DFT results

Compound  Symmetry  System  Method  First phononic band gap edge ratio ω_top/ω_bottom from HSE06 (1 when there is no gap)  HSE06 zero-point energy [meV atom⁻¹]  S_vib (298 K, HSE06) [J/(mol K)]  Heat capacity at 298 K in the harmonic approximation (HSE06) [J/(mol K)]  Centroid of the Cu partial vibrational density of states (VDOS) in HSE06 [1/cm]  HSE06 mean force constant of Cu [N/m]
Cs3CuPdS4  Cmc21  element: Cu  harmonic phonons in HSE06 (as a correction to r²SCAN's)  1.12  28.7  374.4  209.7  202  209